According to r2SCAN, SrCe<sub>2</sub>O<sub>4</sub> (I-42d) has a conventional cell volume (Z = 4) of 417.5 Å³.

According to PET-MAD-S 1.6 (machine-learned potential), CdGeAs<sub>2</sub> (Aem2) has a cell volume V of 814.0 Å³ and a number of atoms in the cell of 32.

At the r2SCAN+D3(BJ) level, beta-PbO shows a conventional cell volume (8 atoms) of 155.1 Å³ and a volume per atom of 19.39 Å³.

According to optB88-vdW, Ca<sub>4</sub>TeSI<sub>2</sub> (P2/m) has a cell volume of 245.8 Å³, a number of formula units Z of 1 and a volume per atom of 30.72 Å³.

At the PBEsol level, Ni<sub>9</sub>HfTi<sub>8</sub> (P31m) shows a unit cell volume of 239.9 Å³ and a number of formula units Z of 1.

According to r2SCAN+rVV10, Rb<sub>4</sub>CuCl<sub>5</sub> (C2/m) has a volume of the conventional unit cell of 686.0 Å³ and a number of atoms in the cell of 20.

At the r2SCAN level, Y<sub>2</sub>RuO<sub>5</sub> (P2<sub>1</sub>/c) shows a unit cell volume of 400.6 Å³ and a number of formula units Z of 4.

At the PBE level, ζ′-Au<sub>5</sub>Sn shows a unit cell volume (hexagonal axes, Z = 3) of 340.6 Å³.

According to MS-B86bl, Li3Zr3PdPt2Ga3 (Imm2) has a unit cell volume of 375.9 Å³, a number of formula units Z of 2 and a volume per atom of 15.66 Å³.

At the PBE level, ScGaN<sub>2</sub> (P3m1) shows a unit cell volume of 52.91 Å³, a number of formula units Z of 1 and a volume per atom of 13.23 Å³.

At the LDA level, Pd<sub>2</sub>AgCu<sub>3</sub> (P4/mmm) shows a volume of the unit cell of 77.38 Å³, a number of formula units Z of 1 and a volume per atom of 12.90 Å³.

At the PBE level, LiGaC (P6<sub>3</sub>/mmc) shows a volume of the unit cell (Z = 2) of 75.52 Å³ and a volume per atom of 12.59 Å³.

According to r2SCAN, Mg<sub>2</sub>HfN<sub>3</sub> (C2/m) has a volume of the conventional unit cell of 264.2 Å³ and a number of atoms in the cell of 24.

At the PET-OMat-S (machine-learned potential) level, MgCd<sub>3</sub>Cu<sub>2</sub>O<sub>6</sub> (P3m1) shows a unit-cell volume of 168.3 Å³, a number of formula units Z of 1 and a volume per atom of 14.02 Å³.

At the LDA level, K<sub>2</sub>CaCdBi<sub>2</sub> (P-4m2) shows a unit-cell volume of 201.3 Å³ and a number of formula units Z of 1.

According to PET-MAD-S 1.6 (machine-learned potential), CaZnSbH (R-3m) has a unit cell volume (hexagonal axes, Z = 6) of 498.1 Å³ and a volume per atom of 20.75 Å³.

According to PET-MAD-S 1.6 (machine-learned potential), Mg<sub>6</sub>S<sub>5</sub>Se (P3m1) has a volume of the unit cell of 279.4 Å³, a number of atoms in the cell of 12 and a volume per atom of 23.28 Å³.

According to r2SCAN+U+rVV10, WMo2O6 (P42/mnm) has a unit-cell volume (18 atoms) of 212.0 Å³.

According to HSE06, Ag<sub>2</sub>GeS<sub>3</sub> (Cmc2<sub>1</sub>) has a conventional cell volume (Z = 4) of 544.8 Å³.

At the r2SCAN level, AlIn<sub>2</sub>As<sub>3</sub> (Cmc2<sub>1</sub>) shows a unit cell volume (Z = 4) of 633.6 Å³.

At the r2SCAN level, Dy<sub>2</sub>Zr<sub>2</sub>N<sub>3</sub> (C2/m) shows a cell volume (14 atoms) of 215.9 Å³.

According to rigid-ion Morse (force field), Mg<sub>2</sub>SnO<sub>4</sub> (Pbam) has a cell volume of 156.3 Å³ and a number of atoms in the cell of 14.

At the r2SCAN level, L21 YCu<sub>2</sub>In shows a unit-cell volume (Z = 4) of 287.0 Å³.

At the r2SCAN+rVV10 level, TlSmGeS<sub>4</sub> (P2<sub>1</sub>/m) shows a unit-cell volume (Z = 2) of 349.4 Å³.

According to WC, LiZrPdIn (F-43m) has a cell volume V of 272.3 Å³ and a number of formula units Z of 4.

At the HISS level, CaZn<sub>2</sub>P (Cm) shows a unit cell volume (8 atoms) of 165.1 Å³ and a volume per atom of 20.64 Å³.

At the PET-OMat-S (machine-learned potential) level, Sc<sub>3</sub>Ag<sub>2</sub>Hg (P4/mmm) shows a cell volume of 125.2 Å³ and a number of formula units Z of 1.

At the r2SCAN level, TaCoOs (P6<sub>3</sub>/mmc) shows a unit-cell volume (Z = 2) of 82.62 Å³ and a volume per atom of 13.77 Å³.

According to PBEsol, YGeTaO<sub>6</sub> (P-31c) has a volume of the unit cell (Z = 2) of 217.8 Å³.

According to r2SCAN, MnRh<sub>2</sub>Ir<sub>2</sub>Ga<sub>3</sub> (F-43m) has a cell volume of 1759 Å³ and a number of formula units Z of 16.

At the PBEsol level, Pt<sub>2</sub>TlSi (Pmmn) shows a unit cell volume of 145.4 Å³ and a number of atoms in the cell of 8.

At the r2SCAN+rVV10 level, Cd<sub>3</sub>(AsO<sub>4</sub>)<sub>2</sub> (P2<sub>1</sub>/c) shows a unit cell volume of 716.0 Å³ and a number of atoms in the cell of 52.